At the r2SCAN level, orthorhombic Rh1 Ta2 V1 (Ama2, orthorhombic) (remark: metallic, and in good metals electrons carry most of the heat) shows a bulk over shear modulus of 2.07, a longitudinal sound speed of 5.33 km/s, a transverse sound speed of 2.89 km/s, a mean sound speed of 3.22 km/s, a Debye temperature of 382 K and a minimum lattice thermal conductivity of 0.98 W/(m K).
According to r2SCAN+U, monoclinic F12 Fe4 Zn1 (C2/m, monoclinic) has a bulk over shear modulus of 1.75, a longitudinal sound speed of 5.57 km/s, a transverse sound speed of 3.17 km/s, a mean sound speed of 3.52 km/s, a Debye temperature of 444 K and a minimum lattice thermal conductivity of 1.2 W/(m K).
According to r2SCAN, hexagonal Au2 Mg3 Pt1 Y3 (P-62m, hexagonal) (remark: metallic, and in good metals electrons carry most of the heat) has a bulk over shear modulus of 3.65, a longitudinal sound speed of 3.78 km/s, a transverse sound speed of 1.69 km/s, a mean sound speed of 1.91 km/s, a Debye temperature of 202 K and a minimum lattice thermal conductivity of 0.50 W/(m K).
At the r2SCAN level, Na3In(PO4)2 (C2/m) shows a bulk over shear modulus of 1.82, a longitudinal sound speed of 6.13 km/s, a transverse sound speed of 3.46 km/s, a mean sound speed of 3.84 km/s, a Debye temperature of 502 K and a minimum lattice thermal conductivity of 1.4 W/(m K).
According to r2SCAN+rVV10, monoclinic C8H9F2N3O4 (P2_1, monoclinic) has a bulk over shear modulus of 2.00, a longitudinal sound speed of 4.09 km/s, a transverse sound speed of 2.24 km/s, a mean sound speed of 2.50 km/s, a Debye temperature of 361 K and a minimum lattice thermal conductivity of 1.1 W/(m K).
According to r2SCAN, Y2TaPt4Si3 (P-4m2) (remark: metallic, and in good metals electrons carry most of the heat) has a bulk over shear modulus of 3.67, a longitudinal sound speed of 4.53 km/s, a transverse sound speed of 2.03 km/s, a mean sound speed of 2.29 km/s, a Debye temperature of 260 K and a minimum lattice thermal conductivity of 0.70 W/(m K).
At the r2SCAN+U level, Ag2NiAlF7 weberite shows a bulk over shear modulus of 2.92, a longitudinal sound speed of 4.93 km/s, a transverse sound speed of 2.39 km/s, a mean sound speed of 2.68 km/s, a Debye temperature of 345 K and a minimum lattice thermal conductivity of 1.0 W/(m K).
According to r2SCAN, orthorhombic Au5 Mg6 Rh1 (Cmmm, orthorhombic) (remark: metallic, and in good metals electrons carry most of the heat) has a bulk over shear modulus of 3.29, a longitudinal sound speed of 3.69 km/s, a transverse sound speed of 1.72 km/s, a mean sound speed of 1.93 km/s, a Debye temperature of 224 K and a minimum lattice thermal conductivity of 0.60 W/(m K).